1. Ge2As2Te5 (space group #164): r2SCAN+rVV10 theoretical largest eigenvalue gap in the neighborhood of the Fermi level 0.288 eV, theoretical highest occupied to lowest unoccupied eigenvalue gap 0.288 eV
2. Zr2Ta3Ir (space group P63/mmc), (10-11) surface, ending in half a plane of Ir over Ta: r2SCAN displacement of surface iridium atoms away from the middle of the slab -0.58 angstrom
3. MgAl2Cl8 (space group #15): r2SCAN and r2SCAN+rVV10 static dielectric constant 4.0
4. clinobarylite (BaBe2Si2O7), Ni-for-Be substitution (Ni_Be), at the chemical potential limit most favorable to the defect: r2SCAN with HSE06 band edges formation energy at the VBM for charge state 0 1.09 eV, formation energy at the VBM for charge state -1 6.11 eV, formation energy at the VBM for charge state -2 12.04 eV, formation energy at the VBM for charge state -3 19.71 eV
5. NaBeAsO4 (space group #82): diffusion Monte Carlo on cohesion (with LDA's fixed nodes) DMC cohesive energy 4.80 eV per atom
6. WCrCo2B2 (space group Pmn21): r2SCAN net magnetic moment μ 0.00 μ_B/atom
7. BiRhS (space group #198): r2SCAN (remark: signs depend on the cell's orientation) Pockels tensor component r41 1.57 pm/V
8. Mg9Si5 (space group P63/m), at 600 K: r2SCAN κ_L 1.5 W m-1 K-1, isotopically pure lattice thermal conductivity 1.5 W m-1 K-1, lattice thermal conductivity at a crystallite size of 100 nm 1.4 W m-1 K-1, lattice thermal diffusivity 0.73 mm²/s, C_V per unit volume 2.08 MJ/(m³ K), heat-capacity-weighted mean anharmonic linewidth relative to frequency (%) 6.6
9. A15 Nb3Al (space group Pm-3n): rev-vdW-DF2 average DOS within approximately ±0.4 eV of the Fermi level 1.277 states/eV per atom
10. Sr5ZnGa6S15 (space group #40): r2SCAN zz component of the Zn electric-field-gradient tensor in its principal axis system 1.24 ×10²¹ V/m², asymmetry parameter of the electric field gradient at Zn 0.12, magnitude of the Zn quadrupole coupling constant 3.67 MHz, highest Zn NQR frequency 1.10 MHz
11. scheelite-type CaMoO4, pressurized to 6 GPa: HSE06+BSE ground-state direct-exciton binding energy 1.260 eV, lowest optically allowed excitonic transition energy 4.016 eV, 589 nm refractive index with excitonic contributions included 2.121 [experiment: CaMoO4 (powellite, tetragonal, I41/a) at ambient pressure: refractive index = 1.974 (at 589 nm)]
12. Nb4Ge2CN (space group #164): r2SCAN resistivity–mean free path product along the worst axis 14.6 ×10⁻¹⁶ Ω m²
13. In3Al2P4Sb (space group #160): HSE06 volume per atom 25.1 Å^3/atom
14. ZnMoF6 (space group #163): r2SCAN+U net magnetic moment μ 0.00 μ_B/atom
15. TiSi4C5 (space group P3m1): PBEsol volume per atom 10.8 Å^3/atom
16. W2Au3Zn (space group P4/mmm): LDA average DOS within approximately ±0.2 eV of the Fermi level 0.565 states/eV per atom